DFT results

YPd5Al2 (space group I4/mmm); r2SCAN meta-GGA; elastic constant (C11): 219 GPa; elastic constant (C12): 114 GPa; elastic constant (C13): 114 GPa; elastic constant (C33): 210 GPa; elastic constant (C44): 76.4 GPa; elastic constant (C66): 69.7 GPa
Hf<sub>16</sub>Ni<sub>31</sub>CdAl<sub>16</sub> (space group I-43m); GGA-PBEsol; bulk modulus: 171 GPa
V<sub>5</sub>Al (space group Cmmm); r2SCAN meta-GGA; field gradient Vzz (Al): 1.45 ×10²¹ V/m²; field gradient's asymmetry (Al): 0.53; quadrupole coupling size (Al): 5.13 MHz; highest NQR line (Al): 1.47 MHz
TiSn<sub>2</sub>S<sub>3</sub>Se<sub>3</sub> (space group R3); PBEsol+DMFT; largest lasting moment of a d shell in the paramagnet: 0.042 μB; largest instantaneous moment of a d shell: 1.426 μB
Tm<sub>4</sub>Ni<sub>13</sub>C<sub>4</sub> (space group Cmmm); r2SCAN meta-GGA; reflectance (450 nm): 48 %; reflectance (550 nm): 52 %; reflectance (633 nm): 54 %; reflectance (650 nm): 54 %
bilayer with ZrSe<sub>2</sub> on top of HfNBr; r2SCAN+rVV10; binding energy: 13.6 meV/Å²; spacing: 3.46 Å; interface dipole: 0.103 eV
TiAl (space group Pnma); r2SCAN meta-GGA; shear modulus: 73.7 GPa; Young's modulus: 182 GPa; Poisson ratio: 0.24; density: 3.86 g/cm³; hydrostatic bulk modulus: 115 GPa; universal anisotropy index: 1.1 [expt.: TiAl (P4/mmm): Young's modulus = 176 GPa; TiAl (γ, P4/mmm): shear modulus = 70.1 GPa, Poisson's ratio = 0.238, density = 3.7 g/cm³, bulk modulus = 110 GPa (298 K)]
Rb<sub>2</sub>Ra<sub>3</sub>Br<sub>8</sub> (space group C2/m); r2SCAN+rVV10; electrons per atom (filled shells, Rb 4p): 6.0; band centre from the valence band top (filled shells, Rb 4p): -8.85 eV; electrons per atom (filled shells, Br 4p): 5.8; band centre from the valence band top (filled shells, Br 4p): -0.60 eV